Calculated properties

r2SCAN gives Ga3O3(AsO4) (R3m) an electronic permittivity of 3.46, an ionic permittivity of 6.11, a refractive index of 1.86, a birefringence of 0.010, a reflectance below the gap of 0.091 and an electronic polarisability of 13.7 Å³ per formula unit.
r²SCAN+U and HSE06 predicts that Bi2MnPdO6 (R3) has an electronic permittivity of 10.7, an ionic permittivity of 30.2, a refractive index of 3.27, a birefringence of 0.108, a reflectance below the gap of 0.282 and an electronic polarisability of 23.5 Å³ per formula unit.
r2SCAN predicts that CaYON (P4/mmm) has an electronic permittivity of 6.11, an ionic permittivity of 36.0, a refractive index of 2.47, a birefringence of 0.317, a reflectance below the gap of 0.180 and an electronic polarisability of 8.59 Å³ per formula unit.
HSE06 gives Mn3B7O13F (R3c) an electronic permittivity of 2.77, a refractive index of 1.66, a birefringence of 0.040, a reflectance below the gap of 0.062 and an electronic polarisability of 20.3 Å³ per formula unit.
HSE06 gives AuAl5Te8 (gold aluminum telluride) (P-42m) an electronic permittivity of 7.74, a refractive index of 2.78, a birefringence of 0.049, a reflectance below the gap of 0.222 and an electronic polarisability of 71.1 Å³ per formula unit.
HSE06 gives SrSn2O3 (strontium tin oxide) (Pcca) an electronic permittivity of 3.80, a refractive index of 1.95, a birefringence of 0.176, a reflectance below the gap of 0.104 and an electronic polarisability of 15.5 Å³ per formula unit.
HSE06 gives CrMo2Se2S4 (R3m) an electronic permittivity of 16.8, a refractive index of 4.10, a birefringence of 2.329, a reflectance below the gap of 0.370 and an electronic polarisability of 33.7 Å³ per formula unit.
r²SCAN+U and HSE06 gives Sr3Fe2O5 (strontium iron oxide) (Cmmm) (remark: has imaginary modes) an electronic permittivity of 4.53, a refractive index of 2.13, a birefringence of 0.263, a reflectance below the gap of 0.130, an electronic polarisability of 18.3 Å³ per formula unit and a highest polar longitudinal frequency of 613 cm-1.
Experimentally, K2PbCu(NO2)6 (Fm-3) has a refractive index of 1.8 (at 589 nm). HSE06 gives K2PbCu(NO2)6 (Fmmm) an electronic permittivity of 2.90, a refractive index of 1.70, a birefringence of 0.097, a reflectance below the gap of 0.068 and an electronic polarisability of 27.9 Å³ per formula unit.
r²SCAN and PBEsol+U gives TlMnAs3S6 (P31c) an electronic permittivity of 7.17, an ionic permittivity of 7.23, a refractive index of 2.68, a birefringence of 0.497, a reflectance below the gap of 0.208 and an electronic polarisability of 43.6 Å³ per formula unit.
HSE06 gives Ca3MgO4 (calcium magnesium oxide) (Cmmm) an electronic permittivity of 3.33, a refractive index of 1.83, a birefringence of 0.002, a reflectance below the gap of 0.085 and an electronic polarisability of 10.6 Å³ per formula unit.
Experimentally, Y2Mo3O12 (P-421m) has a refractive index of 2.043 (tetragonal, at 533 nm, along c). r2SCAN gives Y2Mo3O12 (yttrium molybdenum oxide) (P-421m) an electronic permittivity of 3.22, an ionic permittivity of 4.99, a refractive index of 1.80, a birefringence of 0.047, a reflectance below the gap of 0.081 and an electronic polarisability of 29.1 Å³ per formula unit.